Pb2FeWO6 (space group R-3) by r2SCAN+rVV10 → cell volume V (hexagonal axes) 376.8 Å³, number of formula units Z 3
MgZnO2 (space group #156) by SevenNet-l3i5 (machine-learned potential) → cell volume (4 atoms) 49.31 Å³
CoMoAs2 (space group #194) by r2SCAN → cell volume (8 atoms) 118.5 Å³
TaNb3N4 (space group #11) by r2SCAN → volume of the conventional unit cell (16 atoms) 173.2 Å³
BaCuSn3 (space group #107) by HSE06 → volume of the conventional unit cell 270.6 Å³, number of formula units Z 2
Cu2ZnSi2 (space group #12) by HSE06 → unit cell volume 148.8 Å³, number of formula units Z 2, volume per atom 14.88 Å³
Y2NiCrO6 (space group #14) by r2SCAN+U → cell volume (Z = 2) 218.4 Å³, volume per atom 10.92 Å³
HfSn2GeO8 (space group #6) by SevenNet-l3i5 (machine-learned potential) → volume of the conventional unit cell (Z = 1) 161.3 Å³
Cd5Se4Te (space group #82) by HSE06 → volume of the unit cell 603.3 Å³, number of formula units Z 2
Na2ZnSnSe4 (space group #121) by PBEsol → unit cell volume 374.9 Å³, number of atoms in the cell 16
Ca2GeO4 (space group Pnma) by r2SCAN → unit cell volume 404.3 Å³, number of atoms in the cell 28
β-copper diarsenate by PET-OMat-S (machine-learned potential) → unit-cell volume (22 atoms) 292.3 Å³, volume per atom 13.29 Å³